First-principles data

[DFT (r2SCAN)] NbPdS2 (space group P63/mmc): C11 = 156 GPa, C12 = 49.3 GPa, C13 = 78.6 GPa, C33 = 415 GPa, C44 = 24.1 GPa
[DFT (r2SCAN)] LiSm2IrO6 (space group P21/c): enthalpy of formation = -2.57 eV/atom
[r²SCAN+rVV10] AlPdCaBa (space group No. 160): Im ε_inter at ħω = 3 eV = 3.1, Im ε_inter at ħω = 5 eV = 3.0
[DFT (r2SCAN)] NaK2GeF8 (space group No. 2): mean Bader charge on potassium atoms = 0.91 e, mean Bader charge on sodium atoms = 0.92 e, mean Bader charge on germanium atoms = 2.79 e, mean Bader charge on fluorine atoms = -0.69 e
[hybrid DFT (HSE06)] amorphous SiO2, Nb on Si's site (remark: this method missed its lab check; a learned potential made the glass; HSE06 spreads holes too much in silica; often inside a band): site-to-site standard deviation of the vertical transition level (0 → -1) relative to the valence band maximum = 0.08 eV
[DFT (PBEsol)] L11 CuPt: phonon contribution to the basal-plane electrical resistivity at room temperature = 2.739 μΩ-cm, e-ph resistivity at room temperature (I ∥ c) = 4.760 μΩ-cm, EPC constant λ = 0.146, electronic mean free path ℓ at room temperature = 28.15 nm
[DFT (r2SCAN)] MgIn8Sn2 (space group P4/mmm): average volume of magnesium atoms by Bader partitioning = 7.9 Å³, average volume of indium atoms by Bader partitioning = 29.0 Å³, average volume of tin atoms by Bader partitioning = 28.8 Å³
[r²SCAN with spin–orbit coupling] C8H2O3Cl2 (space group No. 15): spin splitting of the valence band = 0.00 meV, linear spin-splitting coefficient for holes = 0.00 eV Å, spin splitting of the conduction band = 0.00 meV, spin-splitting coefficient α for conduction electrons = 0.00 eV Å
[DFT (r2SCAN)] PdAcSbH (space group No. 156): electron occupation of the 6d subshell per actinium atom = 2.1, electron occupation of the 5f subshell per actinium atom = 0.4, band center ε_5f − E_F of occupied Ac states = -2.78 eV, electron occupation of the 4d subshell per palladium atom = 9.2, band center ε_4d − E_F of occupied Pd states = -3.23 eV, electron occupation of the 5s subshell per antimony atom = 1.4
[PET-MAD-S 1.6 (machine-learned potential)] TiLi3NaS4 (space group No. 215): enthalpy of formation = -1.53 eV/atom
[DFT (r2SCAN)] InCd2LiSb4 (space group No. 7): mean atomic volume = 29.1 Å^3/atom
[DFT (r2SCAN)] TiMnN2 (space group No. 141): Mn atomic magnetic moment μ(Mn) = 3.45 μ_B, Ti atomic magnetic moment μ(Ti) = -0.15 μ_B, N atomic magnetic moment μ(N) = 0.05 μ_B